Calculated properties

Au(100) grown on orthorhombic SrZrO3(010)
functional: r²SCAN+rVV10
shortest distance across the interface: 2.34 angstrom
dipole-induced potential shift at the interface: 1.32 eV

rhombohedral Na4Ac3PuS8 in R-3m, #166
functional: r²SCAN+rVV10
principal EFG component Vzz at the Ac site: 13.4 ×10²¹ V/m²
electric field gradient asymmetry η at the actinium nucleus: 0.36